When CaCl2 (Pnnm) is measured, the density is 2.16 g/cm³ (298 K) and the cohesive energy is 290.7 kcal/mol, or 4.202 eV per atom. When CaCl2 [Pa-3] is calculated with r2SCAN, the density is 2.37 g cm⁻³, the energy relative to competing phases is 20 meV per atom and the cohesion energy is 4.28 eV/atom.